Within DFT-PBEsol, α-Ca2SiO4 (space group #164) is found to have a cell volume V (Z = 2) of 180.5 Å³. Within HISS, VO2 (vanadium oxide) (space group #12) is found to have a unit cell volume of 183.7 Å³ and a number of formula units Z of 6. Within PET-MAD-S 1.6 (machine-learned potential), Hf2TiBi (space group Cmcm) is found to have a unit-cell volume (16 atoms) of 358.6 Å³. Within r²SCANh, Hg12Cd11BeO24 (space group C2/m) is found to have a volume of the unit cell (Z = 2) of 1464 Å³ and a volume per atom of 15.25 Å³. Within DFT-PBEsol, Sc2GaAlO6 (space group Cm) is found to have a conventional cell volume of 219.2 Å³, a number of formula units Z of 2 and a volume per atom of 10.96 Å³. KLaS2 (potassium lanthanum sulfide) (space group #166) was studied in PET-OMat-S (machine-learned potential), where its cell volume V (hexagonal axes) equals 353.4 Å³ and its number of atoms in the cell equals 12. IrPTe (space group #61) was studied in HSE06+D3, where its volume of the conventional unit cell (Z = 8) equals 430.8 Å³. Pb3S2Se (space group #44) was studied in PET-OMAD-S (machine-learned potential) (remark: doubtful), where its unit cell volume equals 319.7 Å³ and its number of atoms in the cell equals 12. Within optB88-vdW, WPd2Ag (space group P4/mmm) is found to have a volume of the conventional unit cell (4 atoms) of 64.07 Å³. Na2SrOsO6 (sodium strontium osmium oxide) (space group #225) was studied in DFT (r2SCAN), where its unit-cell volume (40 atoms) equals 608.8 Å³ and its volume per atom equals 15.22 Å³. Within DFT (r2SCAN), Ta2Ru3Hg2 intermetallic (space group #139) is found to have a unit cell volume (Z = 2) of 242.5 Å³. WTeMo2O12 (space group #75) was studied in DFT (r2SCAN), where its unit cell volume (16 atoms) equals 210.6 Å³. MgCd2ZnS4 (space group Pm) was studied in OFR2, where its unit cell volume equals 182.3 Å³ and its number of formula units Z equals 1. wurtzite GaP (space group P63mc) was studied in GFN1-xTB (tight binding), where its unit cell volume (Z = 2) equals 90.16 Å³ and its volume per atom equals 22.54 Å³. Within DFT (r2SCAN), Ru4Zr2TiGe2Si2 (space group #71) is found to have a cell volume V of 346.3 Å³ and a number of atoms in the cell of 22. Within DFT-PBEsol, B3AlN3As (space group #156) is found to have a unit-cell volume (16 atoms) of 140.2 Å³ and a volume per atom of 8.763 Å³. CrSi2 (chromium silicide) (space group #225) was studied in DFT (r2SCAN), where its volume of the conventional unit cell (Z = 4) equals 185.2 Å³. Within DFT (r2SCAN), BaCu (space group P63/mmc) is found to have a cell volume V (Z = 4) of 287.0 Å³. BaNi2PbSi (space group I4mm) was studied in MACE-MPA-0 (machine-learned potential), where its volume of the conventional unit cell equals 224.8 Å³ and its number of atoms in the cell equals 10. Pr2SiO4CN2 (space group #2) was studied in r²SCAN+rVV10, where its volume of the unit cell (Z = 2) equals 268.4 Å³. Within BEEF-vdW, Pb2VO8Se2Cl (space group #4) is found to have a cell volume V of 479.1 Å³ and a number of atoms in the cell of 28. Within hybrid DFT (HSE06), InGa3P2Sb2 (space group P-4m2) is found to have a volume of the unit cell (8 atoms) of 206.6 Å³ and a volume per atom of 25.82 Å³. PtBi4 intermetallic (space group #125) was studied in DFT-PBEsol, where its conventional cell volume (Z = 2) equals 276.2 Å³ and its volume per atom equals 27.62 Å³. Within DFT (r2SCAN), YSe2 (space group C2/m) is found to have a unit cell volume of 319.2 Å³ and a number of atoms in the cell of 12.